First-principles data

We ran HSE06 hybrid DFT on Cs5GeSbAs2 (Pnma) and found that its average volume per atom is 44 Å³ per atom. We ran r2SCAN meta-GGA on AuKH₂ (Pnma) and found that its hole effective mass along [100] is 3.5 m_e, its hole effective mass along the b axis is 4.8 m_e and its effective hole mass along the crystallographic c axis is 12 m_e. When Sc₆AuSe₃S₂ (C2/m) is calculated with r2SCAN meta-GGA, the abs. cross section per particle volume (small sphere in water, 400–700 nm) is 37 μm²/μm³ and the abs. cross section per particle volume (small sphere in water, 700–1350 nm) is 6.5 μm²/μm³. When Zn₄Pt₃Pd (I4/mmm) is calculated with r2SCAN meta-GGA, the unscreened intraband plasma energy is 7.18 eV, the unscreened plasma energy (minimum over polarisation directions) is 6.24 eV, the lowest plasmon excitation energy is 16.14 eV, the localized surface plasmon resonance quality factor −ε_1/ε_2 at 633 nm is 0.41, the solar absorptivity of the opaque material is 34 % and the luminous transmittance of a 10 nm thick film is 32 %. We ran r2SCAN meta-GGA on zirconium (P6₃/mmc) and found that its average Bader volume per Zr atom is 23.5 Å3. When Nb₂Ta₈Hf (C2/m) is calculated with r2SCAN meta-GGA, the width of the hyperbolic region is 0.00 eV and the mean imaginary part of the interband dielectric function from 800 to 2500 nm is 28. When Ir₃La₇ (P6₃mc) is calculated with r2SCAN meta-GGA, the Im ε_inter at ħω = 0.5 eV is 102, the Im ε_inter at ħω = 0.75 eV is 59, the Im ε_inter at ħω = 1 eV is 43, the Im ε_inter at ħω = 1.25 eV is 33, the Im ε_inter at ħω = 1.5 eV is 25 and the Im ε_inter at ħω = 2 eV is 15. When RhNi₃Ti₄ (R3̄m) is calculated with r2SCAN meta-GGA, the average Bader volume per Ti atom is 10.1 Å3, the average Bader volume per Ni atom is 16.5 Å3 and the average Bader volume per Rh atom is 20.3 Å3. We ran r²SCAN+U with independent particles and HSE06's gap, where absorption reaches 1 per μm on UNiBa₂O₆ (Fm3̄m) (gap: HSE06, wavelength: 218, thickness: 500) (remark: 0.94 eV above the gap) and found that its absorption onset (α = 1 μm⁻¹) is 4.19 eV. When SnIn (P2₁/m) is calculated with r2SCAN meta-GGA, the reflectance at 450 nm is 86 %, the reflectance at 550 nm is 86 %, the reflectance at 633 nm is 85 % and the reflectance at 650 nm is 85 %. We ran r2SCAN meta-GGA on Pt₅PdP (P4/mmm) and found that its intraband plasma frequency is 5.21 eV, its Fermi velocity v_F (rms) is 4.58 ×10⁵ m/s, its electrical resistivity times electron MFP is 9.56 ×10⁻¹⁶ Ω m², its min. plasma freq. is 4.30 eV, its Drude plasma energy (maximum over directions) is 5.61 eV and its resistivity–mean free path product along the best axis is 8.43 ×10⁻¹⁶ Ω m². We ran r²SCAN+rVV10 on GaSnAgF₆ (P3) ((0001)-plane biaxial strain: +1.5%) and found that its strain energy is 1.624 meV per atom and its avg. in-plane stress (+ = tension) is 1.724 GPa. When GeSi5 (I-4m2) (-3% uniaxial strain along [110], other dimensions held) is calculated with TASK, the calculated min. direct gap is 0.906 eV. We ran r2SCAN meta-GGA on Ir₃Ca₂O₉ (Im3̄) and found that its highest spin moment in any atom-centred sphere is 0.59 μ_B. When a Cu(111) coating on corundum-structured Al₂O₃(011̄2) is calculated with r²SCAN+rVV10 with HSE06 band edges, the n-type Schottky barrier height is 4.11 eV. Experiment gives Cu on Al2O3 (amorphous) a Schottky barrier for electrons of 3.6 eV (ALD film on (100) Si, not crystallized, internal photoemission). When C₂H₇CuNO₆P₂ (P2₁/c) is calculated with r²SCAN+rVV10, the ⟨q_Bader⟩(N) is -1.08 e, the ⟨q_Bader⟩(H) is 0.31 e, the ⟨q_Bader⟩(Cu) is 1.24 e, the ⟨q_Bader⟩(C) is -0.35 e, the ⟨q_Bader⟩(P) is 3.66 e and the ⟨q_Bader⟩(O) is -1.49 e. When Bi₂Ba₂Se₅ (P3̄m1) is calculated with r²SCAN+rVV10, the average electron effective mass is 0.34 m_e. When SnSb₂Te₄ (R3̄m) is calculated with r²SCAN + spin-orbit coupling (remark: The undoped crystal's own electrons and holes change the coefficient by 10 μV/K or more up to 10¹⁸ per cm³ at 300 K, up to 10¹⁹ at 600 K and up to 10²⁰ at 900 K, and the second set's often at heavier doping and lower temperature too. Those values hang on the gap, and on giving electrons and holes the same relaxation time. r2SCAN usually makes a gap too narrow. HSE06 gives these bands a gap of 0.12 eV), the intrinsic σ/τ along the a axis at 600 K is 1.9 ×10¹⁸ per Ω m s, the intrinsic σ/τ along the a axis at 900 K is 5.6 ×10¹⁸ per Ω m s, the σ_cc/τ at zero doping and T = 600 K is 0.66 ×10¹⁸ per Ω m s and the σ_cc/τ at zero doping and T = 900 K is 2.4 ×10¹⁸ per Ω m s. We ran MS1 on Mg₂SnTl₂Te₄ (C2/m) and found that its E_form is -0.5 eV per atom. We ran r²SCAN+rVV10 on ThPdBaTe₃ (Cmcm) and found that its barycentre of the filled part of the Th 5f band referenced to the valence band edge E_v is -1.72 eV, its 5s orbital population per Te atom (occupied states) is 1.7, its barycentre of the filled part of the Te 5s band referenced to the valence band edge E_v is -11.23 eV, its 5p orbital population per Te atom (occupied states) is 4.7 and its barycentre of the filled part of the Te 5p band referenced to the valence band edge E_v is -2.97 eV. When Cu₃RbO₂ (P3̄m1) is calculated with TASK, the calculated min. direct gap minus E_g (TASK mGGA) is 0.06 eV. When AlKRbF₅ (Pmmm) (+4.5% shear, axes [010] and [100]) is calculated with r2SCAN meta-GGA, the calculated E_gap is 7.3 eV. We ran r2SCAN meta-GGA on MgAuSe₂O₆ (C2/m) and found that its E_form is -1.1 eV per atom. When NiIrLa (P6̄m2) is calculated with GAM (remark: doubtful: the average over energy may be far from the value at the Fermi level itself, and can even change the other way), the density of electronic states g(E) within roughly 0.2 eV on either side of the Fermi level is 0.534 states/eV per atom. We ran r²SCAN+SOC on Sn3C (Imm2) and found that its E_form is 0.6 eV per atom. We ran r2SCAN meta-GGA on Na5TlF6 (C2/m) and found that its ΔE(VB1–VB2) is 2.05 eV. When cubic GaAs(110) covered by tetragonal Zr₅Te₄(110) is calculated with r²SCAN+rVV10 (remark: this method failed a lab check: work of separation), the ideal work of separation (W_sep) is 0.65 J m⁻². We ran HSE03 on C10H7F2N3O (P-1) (at 2 GPa) and found that its calculated E_gap is 3.8 eV. We ran r²SCAN+rVV10 on As₃₈S₆₂ glass (remark: a learned potential made the glass) and found that its phonon heat capacity C_v(100 K) in the harmonic approximation is 0.286 J/g·K, its phonon heat capacity C_v(150 K) in the harmonic approximation is 0.368 J/g·K, its phonon heat capacity C_v(200 K) in the harmonic approximation is 0.418 J/g·K, its phonon heat capacity C_v(250 K) in the harmonic approximation is 0.447 J/g·K, its phonon heat capacity C_v(300 K) in the harmonic approximation is 0.466 J/g·K and its phonon heat capacity C_v(400 K) in the harmonic approximation is 0.486 J/g·K. When α-LiSiON is calculated with r2SCAN meta-GGA, the 1D u_rms(Li) at 0 K is 0.082 angstrom, the 1D u_rms(Si) at 0 K is 0.039 angstrom, the 1D u_rms(O) at 0 K is 0.056 angstrom and the 1D u_rms(N) at 0 K is 0.048 angstrom. When SnAu₂STe₂ (P3m1) is calculated with PET-MAD-S 1.6 (machine-learned potential) (remark: without LO-TO splitting), the top zone-centre optical mode is 178 1/cm. When TlSr2TaO6 (P21/c) is calculated with r²SCAN shifted to the HSE06 gap, the energy at which direct absorption first reaches 1 per micrometre is 4.26 eV, the calculated offset of the absorption onset above the band gap is 0.50 eV, the energy at which direct absorption first reaches 10 per micrometre is 4.63 eV, the 589 nm absorption coefficient due to k-conserving transitions is 0.00 per μm and the ideal solar conversion efficiency of a 0.5 micron thick PV cell without phonon-assisted absorption is 0.0 %.